When tetragonal LiIrSn4 in #140 is calculated with r²SCAN, the magnetic moment per formula unit is 0.00 μB.
When rhombohedral Tm4S3 in #166 is calculated with GGA-PBEsol (remark: 4f moments left out), the magnetic moment per formula unit is 0.00 μB.